First-principles data

1. PdPtZnAl (space group No. 216): r2SCAN meta-GGA interband ε2 at 3 eV 5.2, interband ε2 at 5 eV 5.5
2. Ni5InAl4 (space group No. 123): r2SCAN meta-GGA interband ε2 at 3 eV 9.5, interband ε2 at 5 eV 9.0